Computed values

crystal	space group	system	theory	remark	ΔE_f [eV]
FH11Sc4	Cm, #8	neutral point defect O_i, 32-atom cell, chemical potentials of the pure elements	DFT (r2SCAN)	-	-3.34
Mo3S7TeTi	P3m1, #156	neutral point defect O_i, 36-atom cell, chemical potentials of the pure elements	r2SCAN+rVV10	-	-2.70
Ba3Sc2Cr2As2O5	I4/mmm	neutral Cr vacancy, Cr-rich	DFT (r2SCAN)	-	1.23
Ga6P5Sb	P3m1	neutral Ga-on-P antisite (site 1 of 5), 48-atom cell, from the pure elements	DFT-PBEsol	doubtful	1.36
Al3Cu2Ir	P4/mmm, #123	neutral point defect Al_Cu, 24-atom cell, chemical potentials of the pure elements	DFT-PBEsol	-	1.14
InNd2Te	Cmcm, #63	neutral point defect V_In, μ_In at the In-rich limit	r2SCAN+rVV10	-	2.61
Ge4La3Pt2Zn2	Immm, #71	neutral point defect V_Zn, μ_Zn at the Zn-rich limit	DFT (r2SCAN)	-	0.98
Mg2N3Nb	C2/c, #15	neutral point defect V_N, μ_N at the N-rich limit	DFT (r2SCAN)	-	3.61
SrBiNO5	P1	neutral O vacancy (site 5 of 6), 32-atom cell, from the pure elements	hybrid DFT (HSE06)	-	3.94
TiMo2GaC2	P63/mmc	neutral Ga-on-Ti antisite, 48-atom cell, from the pure elements	DFT (r2SCAN)	-	5.42
rock-salt lead monoselenide	Fm-3m, #225	neutral point defect Ar_i, 32-atom simulation cell, Pb-rich chemical potentials	BEEF-vdW	doubtful: it includes the strain energy of another functional's geometry	3.66
CoNiSi2Ti2	Pmc2_1, #26	neutral point defect Ni_Ti (next to 4 Co, 2 Ni and 5 Si), 24-atom cell, chemical potentials of the pure elements	r2SCAN+rVV10	doubtful: it includes the strain energy of another functional's geometry	1.98
AgAl6NiTi4	Imm2, #44	neutral point defect Ni_Al (site 4 of 6), 24-atom cell, chemical potentials of the pure elements	DFT (r2SCAN)	-	0.41
NNiSr	Pnma, #62	neutral point defect V_N, Wyckoff position 4c at (0.24, 0.25, 0.31), N-rich limit	DFT (r2SCAN)	-	2.57
Cr3Nb2Si	P6_3/mmc, #194	neutral point defect V_Cr, 36-atom cell, chemical potentials of the pure elements	DFT-PBEsol	-	3.10
Mn2Zn5Ga	Pbam	neutral H interstitial, 32-atom cell, from the pure elements	PET-OMat-S (machine-learned potential)	-	0.60